Computed values

## Li₃Fe₂NiO₆ in C2/m
PBE+U results
cell volume V (Z = 2): 220.6 Å³

## Hf₃Zr₃IrAl₂ in P-62m
r²SCAN results
cell volume V (Z = 1): 184.8 Å³
volume per atom: 20.53 Å³

## Li2MgCdBiSb in Pmm2
GGA-PBEsol results
cell volume V: 149.8 Å³
number of formula units Z: 1

## TiRhPdAg in Pmmm
HSE12 results
cell volume V: 59.52 Å³
number of formula units Z: 1

## La2H4BrCl in P2/m
HSE06+D3 results
cell volume V: 289.6 Å³
number of formula units Z: 2

## LuAP (LuAlO₃) in I4/mcm
SevenNet-0+D3(BJ) (machine-learned potential) results
cell volume V (20 atoms): 195.6 Å³
volume per atom: 9.782 Å³

## bismuth sulfide bromide (BiSBr) in Pnma
r2SCAN+D4 results
cell volume V (12 atoms): 354.0 Å³

## Ga₇AlO₁₂ in P-1
r2SCAN+rVV10 results
cell volume V: 410.0 Å³
number of formula units Z: 2

## Y₄AuAsSe₂ in P2/m
SevenNet-l3i5 (machine-learned potential) results
cell volume V: 202.2 Å³
number of formula units Z: 1

## SrIn₂P₂ in R-3m
PBEsol+D3(BJ) results
cell volume V (hexagonal axes): 377.6 Å³
number of formula units Z: 3

## AgHgSc₂Au₄Si₄ in Imm2
GGA-PBEsol results
cell volume V: 418.3 Å³
number of formula units Z: 2

## Li₂ZnSi in F-43m
LDA results
cell volume V (Z = 4): 203.6 Å³